Calculated properties

[r²SCAN+rVV10] cerium holmium silicide CeHoSi (No. 139) (remark: 4f moments left out; the magnetic order is undecided): net magnetic moment per formula unit = 0.71 μB
[r2SCAN] Ti8C3N4 (No. 166): net magnetic moment per formula unit = 0.00 μB
[r²SCAN+U] calcium tungsten oxide Ca3WO6 (No. 14): net magnetic moment per formula unit = 0.00 μB
[r2SCAN] manganese iron silicide Mn3FeSi4 (No. 146): net magnetic moment per formula unit = 7.45 μB
[r²SCAN+rVV10] lithium ytterbium antimonide LiYbSb (No. 62): net magnetic moment per formula unit = 0.00 μB
[r2SCAN] titanium cadmium boride TiCdB (No. 194): net magnetic moment per formula unit = 0.00 μB
[optB88-vdW] ruthenium aluminum nitride RuAlN2 (No. 115): net magnetic moment per formula unit = 0.48 μB
[r2SCAN] intermetallic MnFePd2 (No. 47): net magnetic moment per formula unit = 0.00 μB
[PBEsol] cerium lanthanum hydride CeLaH4 (No. 166) (remark: another spin order may be lower): net magnetic moment per formula unit = 0.83 μB
[r²SCAN+D4] Bi4GeTe7 (No. 164): net magnetic moment per formula unit = 0.00 μB
[r2SCAN] beryllium tungsten nitride Be3WN4 (No. 215): net magnetic moment per formula unit = 0.00 μB
[r2SCAN] potassium hafnium oxide K2HfO3 (No. 62): net magnetic moment per formula unit = 0.00 μB
[PBEsol] U2CoPtGa (Pmc21): net magnetic moment per formula unit = 0.46 μB
[r2SCAN] intermetallic Co4Rh5Zn (No. 123): net magnetic moment per formula unit = 12.67 μB
[r²SCAN+rVV10] lithium copper iodide Li2CuI3 (No. 44): net magnetic moment per formula unit = 0.00 μB
[r2SCAN] calcium plutonium oxide Ca2PuO5 (No. 15): net magnetic moment per formula unit = 0.00 μB
[r2SCAN] intermetallic Fe4Ni3Pt2 (No. 44) (remark: another spin order may be lower): net magnetic moment per formula unit = 15.24 μB
[r2SCAN] intermetallic Hf2CoCu3Al2 (No. 156): net magnetic moment per formula unit = 0.00 μB
[r2SCAN] magnesium cadmium cobalt oxide Mg2CdCo2O5 (No. 1): net magnetic moment per formula unit = 0.00 μB
[r²SCAN+U] bismuth molybdenum oxide Bi3MoO7 (No. 5): net magnetic moment per formula unit = 0.00 μB
[PBEsol] L21 MnCo2Sb: net magnetic moment per formula unit = 5.92 μB
[PBE] intermetallic LaPdAuIn2 (No. 129): net magnetic moment per formula unit = 0.00 μB
[r²SCAN+rVV10] Zr2Br3Cl (No. 8): net magnetic moment per formula unit = 0.00 μB
[r2SCAN] Mn3CrRh4Te4 (P-4m2): net magnetic moment per formula unit = 15.50 μB
[r2SCAN] PbTiI6 (P-3m1): net magnetic moment per formula unit = 0.00 μB
[r²SCAN0] cesium lithium aluminum fluoride Cs2LiAlF6 (No. 225): net magnetic moment per formula unit = 0.00 μB
[MS-PBEl] Ca6VSO7 (No. 216) (remark: another spin order may be lower): net magnetic moment per formula unit = 1.00 μB
[HSE06+D3] α-GeSe: net magnetic moment per formula unit = 0.00 μB
[r²SCANh] half-Heusler YPtSb: net magnetic moment per formula unit = 0.00 μB
[LDA+U] cubic perovskite SrCoO3: net magnetic moment per formula unit = 2.92 μB
[LDA] manganese iron gold carbide Mn3FeAu2C2 (No. 6) (remark: another spin order may be lower): net magnetic moment per formula unit = 9.12 μB
[r2SCAN] CsKCuPO4 (No. 14): net magnetic moment per formula unit = 0.00 μB